Boltzmann equation in PET-MAD, on a structure that the potential relaxed and DFT didn't run on tetragonal Cd2ISb (#122), temperature: 300 finished: mode-averaged relative phonon linewidth ⟨Γ/ω⟩ (MLFF + BTE, 300 K) = 13.10 %